Simulation summary

Sr4RuPd in C2/c was studied in r2SCAN, where its volume of the conventional unit cell (24 atoms) equals 793.4 Å³.
Within PBEsol, Cd6ZnS3Te4 in R3m, No. 160 is found to have a volume of the conventional unit cell (hexagonal axes) of 1221 Å³ and a number of formula units Z of 3.
2H-CuGaO2 in P63/mmc was studied in PBEsol, where its volume of the conventional unit cell (8 atoms) equals 87.53 Å³.
Within PBEsol, HfNi2Si2 in I4/mmm, No. 139 is found to have a volume of the conventional unit cell of 132.4 Å³, a number of atoms in the cell of 10 and a volume per atom of 13.24 Å³.
Li2GaAlO4 in Pmn2_1, No. 31 was studied in r2SCAN, where its volume of the conventional unit cell equals 164.2 Å³ and its number of formula units Z equals 2.
TlPuTeO6 in Ima2, No. 46 was studied in r2SCAN+U, where its volume of the conventional unit cell (36 atoms) equals 618.1 Å³ and its volume per atom equals 17.17 Å³.
Cu2MnTe3 in P2_1/m, No. 11 was studied in r2SCAN+rVV10, where its volume of the conventional unit cell equals 281.3 Å³, its number of atoms in the cell equals 12 and its volume per atom equals 23.44 Å³.
Sc2InAl2N5 in R3m, No. 160 was studied in r2SCAN+D3(BJ), where its volume of the conventional unit cell (hexagonal axes, 30 atoms) equals 308.2 Å³.
Within r2SCAN, Sr2GaSn in C2/m, No. 12 is found to have a volume of the conventional unit cell of 529.1 Å³ and a number of atoms in the cell of 16.
Within r2SCAN, Zn11SnTe8Se4 in P1, No. 1 is found to have a volume of the conventional unit cell of 656.9 Å³, a number of atoms in the cell of 24 and a volume per atom of 27.37 Å³.
Within mBEEF, MgAlB4 in P6/mmm, No. 191 is found to have a volume of the conventional unit cell of 53.00 Å³ and a number of atoms in the cell of 6.
Within r2SCAN, FeCo6Ge3 in P2_1/m, No. 11 is found to have a volume of the conventional unit cell (20 atoms) of 234.4 Å³.
Within PBEsol, MgTaAu2 in P4/mmm is found to have a volume of the conventional unit cell of 68.21 Å³, a number of formula units Z of 1 and a volume per atom of 17.05 Å³.
Within MACE-MPA-0 (machine-learned potential), PdFe15 in Pm-3m, No. 221 is found to have a volume of the conventional unit cell (16 atoms) of 194.3 Å³.
Ca2ScNbO6 in Fm-3m, No. 225 was studied in r2SCAN, where its volume of the conventional unit cell equals 515.0 Å³ and its number of atoms in the cell equals 40.
cubic antiperovskite Ca3GeO in Pm-3m was studied in HSE06, where its volume of the conventional unit cell (Z = 1) equals 104.9 Å³.
silica in Pna2_1, No. 33 was studied in PBEsol, where its volume of the conventional unit cell (Z = 4) equals 182.5 Å³.
Within r2SCAN, Sc3MnAl3Si2 in P-62m, No. 189 is found to have a volume of the conventional unit cell (9 atoms) of 153.3 Å³.
SrYIr4 in F-43m, No. 216 was studied in r2SCAN-L, where its volume of the conventional unit cell equals 449.1 Å³ and its number of formula units Z equals 4.
Ba3Sc2O5Te in P4/mmm, No. 123 was studied in r2SCAN, where its volume of the conventional unit cell equals 209.8 Å³, its number of formula units Z equals 1 and its volume per atom equals 19.07 Å³.
Zn3P2O8 in P-1 was studied in MACE-MPA-0 (machine-learned potential), where its volume of the conventional unit cell equals 153.2 Å³ and its number of atoms in the cell equals 13.
Ru9Rh in P-6m2, No. 187 was studied in PBEsol, where its volume of the conventional unit cell (Z = 1) equals 133.3 Å³.
Within r2SCAN+rVV10, Cs3GaF6 in C2/m, No. 12 is found to have a volume of the conventional unit cell (20 atoms) of 403.2 Å³ and a volume per atom of 20.16 Å³.
SnGe in Imm2 was studied in r2SCAN, where its volume of the conventional unit cell equals 346.1 Å³ and its number of formula units Z equals 6.
NaTcO(PO4) in C2/c, No. 15 was studied in r2SCAN, where its volume of the conventional unit cell (32 atoms) equals 369.3 Å³.
SrAl2Te4 in I422 was studied in r2SCAN, where its volume of the conventional unit cell equals 474.0 Å³ and its number of atoms in the cell equals 14.
Within PBE, GdCuAl in P6_3/mmc, No. 194 is found to have a volume of the conventional unit cell (Z = 2) of 122.5 Å³.
Mo6IrCu in Pm-3 was studied in PBEsol, where its volume of the conventional unit cell (8 atoms) equals 117.8 Å³.
Within r2SCAN, Li3YMn2Zr2N6 in P3m1, No. 156 is found to have a volume of the conventional unit cell (Z = 1) of 160.0 Å³ and a volume per atom of 11.43 Å³.
Within r2SCAN, Cs2SrO2 in Ibam, No. 72 is found to have a volume of the conventional unit cell (20 atoms) of 538.8 Å³.
Within PET-OMAD-S (machine-learned potential), Cd5HgZn2S8 in P3m1, No. 156 is found to have a volume of the conventional unit cell of 374.5 Å³ and a number of formula units Z of 1.
Within PET-OMat-S (machine-learned potential), Zn2SeTe in P3m1 is found to have a volume of the conventional unit cell of 106.4 Å³ and a number of formula units Z of 1.